Computed values

| crystal | theory | valence offset (film less substrate) [eV] | conduction offset (film less substrate) [eV] |
|---|---|---|---|
| Ag3AsS3(11-20) grown on BaS3(101) | r²SCAN+rVV10 with HSE06 band edges | 0.583 | -0.0918 |
| InF3(01-12) grown on AlInP2(100) [zincblende (110)] | r²SCAN+rVV10 with HSE06 band edges | -4.87 | -0.617 |
| cubic CdS(110) grown on HgCdTe2(100) [zincblende (110)] | r²SCAN+rVV10 with HSE06 band edges | -1.01 | 0.67 |
| BaGeO3(001) grown on AgScSe2(10-12) | r²SCAN+rVV10 with HSE06 band edges | -3.98 | 0.18 |
| P63/mmc SrCuAs(0001) on P63/mmc BN(0001) | r²SCAN+rVV10 with HSE06 band edges | 5.46 | 0.469 |